Simulation summary

formula & space group & method & result \\
\hline
Hf$_4$TaN$_4$ & I4/m & r2SCAN & conventional cell volume (Z = 2) 225.0 Å³ \\
Cu$_2$PdTe$_6$ & P$\bar{3}$1m & r2SCAN+rVV10 & conventional cell volume 213.0 Å³; number of formula units Z 1; volume per atom 23.67 Å³ \\
geikielite (MgTiO3) & R-3 & r2SCAN & conventional cell volume (hexagonal axes, 30 atoms) 307.0 Å³; volume per atom 10.23 Å³ \\
CS$_2$ & Cmce & PET-MAD-S 1.6+D3(BJ) (machine-learned potential) & conventional cell volume 302.8 Å³; number of formula units Z 4; volume per atom 25.23 Å³ \\
MoSSe & P3m1 & optB88-vdW & conventional cell volume 59.14 Å³; number of atoms in the cell 3; volume per atom 19.71 Å³ \\
CoSi & Fm$\bar{3}$m & PET-OMat-S (machine-learned potential) & conventional cell volume (Z = 4) 101.9 Å³; volume per atom 12.74 Å³ \\
FeAsTe & P21/c & r2SCAN & conventional cell volume (Z = 4) 215.0 Å³ \\
Sn$_2$GeO$_6$ & P2$_1$/c & r2SCAN & conventional cell volume 794.9 Å³; number of atoms in the cell 72 \\